Calculated properties

Task: estimate the r2SCAN meta-GGA result for monoclinic GeNa5P3 [No. 14].
Answer: isochoric molar heat capacity at 50 K 58.5 J/(mol K), isochoric molar heat capacity at 100 K 135.9 J/(mol K), isochoric molar heat capacity at 200 K 193.5 J/(mol K), isochoric molar heat capacity at 298 K 209.7 J/(mol K), isochoric molar heat capacity at 600 K 220.5 J/(mol K) and isochoric molar heat capacity at 1000 K 223.2 J/(mol K)

Task: estimate the r2SCAN meta-GGA result for orthorhombic AgF8Sr2 [No. 71].
Answer: isochoric molar heat capacity at 50 K 56 J/(mol K), isochoric molar heat capacity at 100 K 135 J/(mol K), isochoric molar heat capacity at 200 K 213 J/(mol K), isochoric molar heat capacity at 298 K 242 J/(mol K), isochoric molar heat capacity at 600 K 265 J/(mol K) and isochoric molar heat capacity at 1000 K 271 J/(mol K)

Task: estimate the r2SCAN meta-GGA result for BaCuP [P-6m2].
Answer: isochoric molar heat capacity at 50 K 27.3 J/(mol K), isochoric molar heat capacity at 100 K 51.9 J/(mol K), isochoric molar heat capacity at 200 K 67.2 J/(mol K), isochoric molar heat capacity at 298 K 71.1 J/(mol K), isochoric molar heat capacity at 600 K 73.8 J/(mol K) and isochoric molar heat capacity at 1000 K 74.4 J/(mol K)

Q: What does r2SCAN meta-GGA give for monoclinic BrCLaN2 [No. 11]?
A: The isochoric molar heat capacity at 50 K is 26.0 J/(mol K), the isochoric molar heat capacity at 100 K is 55.5 J/(mol K), the isochoric molar heat capacity at 200 K is 82.0 J/(mol K), the isochoric molar heat capacity at 298 K is 93.5 J/(mol K), the isochoric molar heat capacity at 600 K is 108.5 J/(mol K) and the isochoric molar heat capacity at 1000 K is 116.5 J/(mol K).

Task: estimate the r²SCAN+U result for La2CoCrO6 [R-3].
Answer: isochoric molar heat capacity at 50 K 30 J/(mol K), isochoric molar heat capacity at 100 K 81 J/(mol K), isochoric molar heat capacity at 200 K 157 J/(mol K), isochoric molar heat capacity at 298 K 196 J/(mol K), isochoric molar heat capacity at 600 K 233 J/(mol K) and isochoric molar heat capacity at 1000 K 243 J/(mol K)

Q: What does r²SCAN+rVV10 give for monoclinic Al2Rb2Sb3 [No. 12]?
A: The isochoric molar heat capacity at 50 K is 83.3 J/(mol K), the isochoric molar heat capacity at 100 K is 128.8 J/(mol K), the isochoric molar heat capacity at 200 K is 158.9 J/(mol K), the isochoric molar heat capacity at 298 K is 166.6 J/(mol K), the isochoric molar heat capacity at 600 K is 172.9 J/(mol K) and the isochoric molar heat capacity at 1000 K is 173.6 J/(mol K).

Task: estimate the r2SCAN meta-GGA result for cubic AgCs2F6Pb [No. 225].
Answer: isochoric molar heat capacity at 50 K 111 J/(mol K), isochoric molar heat capacity at 100 K 181 J/(mol K), isochoric molar heat capacity at 200 K 225 J/(mol K), isochoric molar heat capacity at 298 K 238 J/(mol K), isochoric molar heat capacity at 600 K 246 J/(mol K) and isochoric molar heat capacity at 1000 K 248 J/(mol K)

Q: What does r²SCAN+rVV10 give for rhombohedral AgSb2Se3Te [No. 166]?
A: The isochoric molar heat capacity at 50 K is 94.5 J/(mol K), the isochoric molar heat capacity at 100 K is 142.8 J/(mol K), the isochoric molar heat capacity at 200 K is 165.2 J/(mol K), the isochoric molar heat capacity at 298 K is 170.1 J/(mol K), the isochoric molar heat capacity at 600 K is 173.6 J/(mol K) and the isochoric molar heat capacity at 1000 K is 174.3 J/(mol K).

Q: What does r²SCAN+rVV10 give for tetragonal Cu2GaMnTe4 [No. 121]?
A: The isochoric molar heat capacity at 50 K is 83.2 J/(mol K), the isochoric molar heat capacity at 100 K is 146.4 J/(mol K), the isochoric molar heat capacity at 200 K is 183.2 J/(mol K), the isochoric molar heat capacity at 298 K is 192.0 J/(mol K), the isochoric molar heat capacity at 600 K is 197.6 J/(mol K) and the isochoric molar heat capacity at 1000 K is 199.2 J/(mol K).

Q: What does r2SCAN meta-GGA give for rhombohedral Al2As2O7Sr [No. 155]?
A: The isochoric molar heat capacity at 50 K is 44 J/(mol K), the isochoric molar heat capacity at 100 K is 98 J/(mol K), the isochoric molar heat capacity at 200 K is 170 J/(mol K), the isochoric molar heat capacity at 298 K is 215 J/(mol K), the isochoric molar heat capacity at 600 K is 270 J/(mol K) and the isochoric molar heat capacity at 1000 K is 288 J/(mol K).

Task: estimate the r2SCAN meta-GGA result for tetragonal PtSe [No. 131].
Answer: isochoric molar heat capacity at 50 K 15.2 J/(mol K), isochoric molar heat capacity at 100 K 30.8 J/(mol K), isochoric molar heat capacity at 200 K 43.2 J/(mol K), isochoric molar heat capacity at 298 K 46.6 J/(mol K), isochoric molar heat capacity at 600 K 49.0 J/(mol K) and isochoric molar heat capacity at 1000 K 49.6 J/(mol K)

Q: What does r²SCAN+rVV10 give for triclinic C12H22N2O2S2 [No. 2]?
A: The isochoric molar heat capacity at 50 K is 80 J/(mol K), the isochoric molar heat capacity at 100 K is 148 J/(mol K), the isochoric molar heat capacity at 200 K is 244 J/(mol K), the isochoric molar heat capacity at 298 K is 336 J/(mol K), the isochoric molar heat capacity at 600 K is 572 J/(mol K) and the isochoric molar heat capacity at 1000 K is 744 J/(mol K).

Q: What does r2SCAN meta-GGA give for trigonal Cr2Se3 [No. 163]?
A: The isochoric molar heat capacity at 50 K is 30.0 J/(mol K), the isochoric molar heat capacity at 100 K is 75.0 J/(mol K), the isochoric molar heat capacity at 200 K is 108.0 J/(mol K), the isochoric molar heat capacity at 298 K is 116.5 J/(mol K), the isochoric molar heat capacity at 600 K is 122.5 J/(mol K) and the isochoric molar heat capacity at 1000 K is 124.0 J/(mol K).
Experimentally, Cr2Se3 (α) has a heat capacity of 120.8 J/(mol K) (298.15 K).

Task: estimate the r2SCAN meta-GGA result for orthorhombic Cs2O4Ru [No. 62].
Answer: isochoric molar heat capacity at 50 K 73.5 J/(mol K), isochoric molar heat capacity at 100 K 107.8 J/(mol K), isochoric molar heat capacity at 200 K 133.7 J/(mol K), isochoric molar heat capacity at 298 K 147.0 J/(mol K), isochoric molar heat capacity at 600 K 164.5 J/(mol K) and isochoric molar heat capacity at 1000 K 170.8 J/(mol K)

Task: estimate the r2SCAN meta-GGA result for trigonal Al2K2O7Sb2 [No. 164].
Answer: isochoric molar heat capacity at 50 K 68 J/(mol K), isochoric molar heat capacity at 100 K 131 J/(mol K), isochoric molar heat capacity at 200 K 203 J/(mol K), isochoric molar heat capacity at 298 K 246 J/(mol K), isochoric molar heat capacity at 600 K 298 J/(mol K) and isochoric molar heat capacity at 1000 K 313 J/(mol K)

Task: estimate the r²SCAN+rVV10 result for trigonal GeInSe3 [No. 162].
Answer: isochoric molar heat capacity at 50 K 46.5 J/(mol K), isochoric molar heat capacity at 100 K 86.0 J/(mol K), isochoric molar heat capacity at 200 K 111.5 J/(mol K), isochoric molar heat capacity at 298 K 118.5 J/(mol K), isochoric molar heat capacity at 600 K 123.0 J/(mol K) and isochoric molar heat capacity at 1000 K 124.0 J/(mol K)

Task: estimate the r2SCAN meta-GGA result for pyrochlore Hf2O7Y2.
Answer: isochoric molar heat capacity at 50 K 46 J/(mol K), isochoric molar heat capacity at 100 K 103 J/(mol K), isochoric molar heat capacity at 200 K 179 J/(mol K), isochoric molar heat capacity at 298 K 218 J/(mol K), isochoric molar heat capacity at 600 K 256 J/(mol K) and isochoric molar heat capacity at 1000 K 267 J/(mol K)

Q: What does r2SCAN meta-GGA give for monoclinic Al3H12LiMg [No. 14]?
A: The isochoric molar heat capacity at 50 K is 36 J/(mol K), the isochoric molar heat capacity at 100 K is 85 J/(mol K), the isochoric molar heat capacity at 200 K is 158 J/(mol K), the isochoric molar heat capacity at 298 K is 211 J/(mol K), the isochoric molar heat capacity at 600 K is 306 J/(mol K) and the isochoric molar heat capacity at 1000 K is 364 J/(mol K).

Task: estimate the r2SCAN meta-GGA result for monoclinic Al2Mg2N4Sr [No. 8].
Answer: isochoric molar heat capacity at 50 K 14.4 J/(mol K), isochoric molar heat capacity at 100 K 49.5 J/(mol K), isochoric molar heat capacity at 200 K 117.0 J/(mol K), isochoric molar heat capacity at 298 K 159.3 J/(mol K), isochoric molar heat capacity at 600 K 203.4 J/(mol K) and isochoric molar heat capacity at 1000 K 216.9 J/(mol K)

Q: What does r2SCAN meta-GGA give for Sr6SnO8 [Fm-3m]?
A: The isochoric molar heat capacity at 50 K is 63 J/(mol K), the isochoric molar heat capacity at 100 K is 162 J/(mol K), the isochoric molar heat capacity at 200 K is 279 J/(mol K), the isochoric molar heat capacity at 298 K is 324 J/(mol K), the isochoric molar heat capacity at 600 K is 360 J/(mol K) and the isochoric molar heat capacity at 1000 K is 369 J/(mol K).

Task: estimate the r2SCAN meta-GGA result for monoclinic GeS6Si2 [No. 15].
Answer: isochoric molar heat capacity at 50 K 46.8 J/(mol K), isochoric molar heat capacity at 100 K 98.1 J/(mol K), isochoric molar heat capacity at 200 K 159.3 J/(mol K), isochoric molar heat capacity at 298 K 188.1 J/(mol K), isochoric molar heat capacity at 600 K 214.2 J/(mol K) and isochoric molar heat capacity at 1000 K 220.5 J/(mol K)

Task: estimate the r²SCAN+rVV10 result for KLaSiSe4 [P21].
Answer: isochoric molar heat capacity at 50 K 72.8 J/(mol K), isochoric molar heat capacity at 100 K 121.1 J/(mol K), isochoric molar heat capacity at 200 K 152.6 J/(mol K), isochoric molar heat capacity at 298 K 163.1 J/(mol K), isochoric molar heat capacity at 600 K 171.5 J/(mol K) and isochoric molar heat capacity at 1000 K 173.6 J/(mol K)

Q: What does r²SCAN+U give for monoclinic Ge3Mn2O8 [No. 12]?
A: The isochoric molar heat capacity at 50 K is 23 J/(mol K), the isochoric molar heat capacity at 100 K is 81 J/(mol K), the isochoric molar heat capacity at 200 K is 178 J/(mol K), the isochoric molar heat capacity at 298 K is 235 J/(mol K), the isochoric molar heat capacity at 600 K is 296 J/(mol K) and the isochoric molar heat capacity at 1000 K is 313 J/(mol K).

Q: What does r²SCAN+rVV10 give for orthorhombic BiCuSe2 [No. 62]?
A: The isochoric molar heat capacity at 50 K is 46.4 J/(mol K), the isochoric molar heat capacity at 100 K is 76.4 J/(mol K), the isochoric molar heat capacity at 200 K is 92.8 J/(mol K), the isochoric molar heat capacity at 298 K is 96.4 J/(mol K), the isochoric molar heat capacity at 600 K is 98.8 J/(mol K) and the isochoric molar heat capacity at 1000 K is 99.6 J/(mol K).

Q: What does r2SCAN meta-GGA give for gittinsite (CaO7Si2Zr)?
A: The isochoric molar heat capacity at 50 K is 23 J/(mol K), the isochoric molar heat capacity at 100 K is 69 J/(mol K), the isochoric molar heat capacity at 200 K is 141 J/(mol K), the isochoric molar heat capacity at 298 K is 185 J/(mol K), the isochoric molar heat capacity at 600 K is 242 J/(mol K) and the isochoric molar heat capacity at 1000 K is 261 J/(mol K).

Q: What does r2SCAN meta-GGA give for pyrite-type NiS2 [No. 205]?
A: The isochoric molar heat capacity at 50 K is 8.7 J/(mol K), the isochoric molar heat capacity at 100 K is 32.1 J/(mol K), the isochoric molar heat capacity at 200 K is 57.0 J/(mol K), the isochoric molar heat capacity at 298 K is 65.7 J/(mol K), the isochoric molar heat capacity at 600 K is 72.3 J/(mol K) and the isochoric molar heat capacity at 1000 K is 73.8 J/(mol K).
Experiment gives NiS2 (Pa-3) a heat capacity of 70.6 J/(mol K) (298 K).

Task: estimate the r²SCAN+U result for hexagonal FMn3O12Sr5 [No. 176].
Answer: isochoric molar heat capacity at 50 K 97 J/(mol K), isochoric molar heat capacity at 100 K 223 J/(mol K), isochoric molar heat capacity at 200 K 351 J/(mol K), isochoric molar heat capacity at 298 K 414 J/(mol K), isochoric molar heat capacity at 600 K 485 J/(mol K) and isochoric molar heat capacity at 1000 K 508 J/(mol K)

Task: estimate the r²SCAN+U result for tetragonal GaMoO6Sn [No. 102].
Answer: isochoric molar heat capacity at 50 K 16.2 J/(mol K), isochoric molar heat capacity at 100 K 57.6 J/(mol K), isochoric molar heat capacity at 200 K 126.0 J/(mol K), isochoric molar heat capacity at 298 K 164.7 J/(mol K), isochoric molar heat capacity at 600 K 206.1 J/(mol K) and isochoric molar heat capacity at 1000 K 217.8 J/(mol K)

Q: What does r2SCAN meta-GGA give for orthorhombic LaO3Y [No. 73]?
A: The isochoric molar heat capacity at 50 K is 17.0 J/(mol K), the isochoric molar heat capacity at 100 K is 47.5 J/(mol K), the isochoric molar heat capacity at 200 K is 88.0 J/(mol K), the isochoric molar heat capacity at 298 K is 104.5 J/(mol K), the isochoric molar heat capacity at 600 K is 119.0 J/(mol K) and the isochoric molar heat capacity at 1000 K is 122.5 J/(mol K).

Q: What does r2SCAN meta-GGA give for monoclinic Ga2O7Si2 [No. 14]?
A: The isochoric molar heat capacity at 50 K is 20 J/(mol K), the isochoric molar heat capacity at 100 K is 64 J/(mol K), the isochoric molar heat capacity at 200 K is 134 J/(mol K), the isochoric molar heat capacity at 298 K is 179 J/(mol K), the isochoric molar heat capacity at 600 K is 239 J/(mol K) and the isochoric molar heat capacity at 1000 K is 260 J/(mol K).

Task: estimate the r2SCAN meta-GGA result for η-AuSn4 [No. 68].
Answer: isochoric molar heat capacity at 50 K 79.0 J/(mol K), isochoric molar heat capacity at 100 K 109.5 J/(mol K), isochoric molar heat capacity at 200 K 120.5 J/(mol K), isochoric molar heat capacity at 298 K 123.0 J/(mol K), isochoric molar heat capacity at 600 K 124.0 J/(mol K) and isochoric molar heat capacity at 1000 K 124.5 J/(mol K)

Q: What does r²SCAN+rVV10 give for NiAs-type MgTe [P63/mmc]?
A: The isochoric molar heat capacity at 50 K is 18.6 J/(mol K), the isochoric molar heat capacity at 100 K is 35.4 J/(mol K), the isochoric molar heat capacity at 200 K is 45.4 J/(mol K), the isochoric molar heat capacity at 298 K is 47.8 J/(mol K), the isochoric molar heat capacity at 600 K is 49.4 J/(mol K) and the isochoric molar heat capacity at 1000 K is 49.6 J/(mol K).